Calculated properties

Compound	Space group	Functional	Cell volume per atom [Å³ per atom]
Sc₃Ni₃Al₄	Im3̄m, no. 229	r2SCAN meta-GGA	16.4